First-principles data

MgGaVO4 in Imma, (001) surface, ending in 2 O over 2 Mg, from the bulk band edges
functional: r²SCAN+U
surface electron affinity: 3.45 eV